DFT results

[r²SCAN] RhScSb (F-43m): transition temperature Tc calculated with μ* set to 0.10 = 1.7 K, transition temperature Tc calculated with μ* set to 0.16 = 0.45 K
[r²SCAN] Pt6Ga2B (Fm-3m): unscreened Drude plasma energy = 3.46 eV, lowest-energy plasmon = 14.83 eV, opaque-surface solar absorptance α_sol = 44 %, visible transmittance T_vis at a film thickness of 10 nm = 14 %, avg. Im ε_inter for λ from 800 to 2500 nm = 14